Calculated properties

Task: estimate the r2SCAN+D3(BJ) result for HfTh2O3I6 [Cm].
Answer: hole effective mass (harmonic mean over directions) 0.481 m₀, largest normal-mode wavenumber at the simulation cell's Brillouin-zone center 488.7 cm-1 and energy relative to the composition-weighted average of ThOI2 and HfOI2 in their R3m forms 14.16 meV per atom